According to r2SCAN, Ti5O2 [C2/c] has a D_calc of 4.98 g/cm3, a formation energy with respect to competing phases of 15 meV/atom, a cohesive energy (E_coh) of 5.87 eV atom⁻¹ and a DOS at the Fermi level of 0.39 per eV per atom.
At the r2SCAN+rVV10 level, glassy In₁₄Sn₈Se₇₈ (remark: a learned potential made the glass) shows a material density of 4.953 g/cm3, a Young's modulus of 20.945 GPa, an average atomic coordination of 2.877, an average bond distance of 2.585 Å and a ΔE_form of -0.224 eV atom⁻¹.
According to r2SCAN, BaVC [P4/nmm] has a D_calc of 4.16 g/cm3, a formation energy with respect to competing phases of 101 meV/atom, a cohesive energy (E_coh) of 5.09 eV atom⁻¹ and a DOS at the Fermi level of 0.51 per eV per atom.
At the r2SCAN level, Ti4SiN2 [P63/mmc] shows a D_calc of 4.78 g/cm3, a cohesive energy (E_coh) of 6.08 eV atom⁻¹ and a DOS at the Fermi level of 0.543 per eV per atom.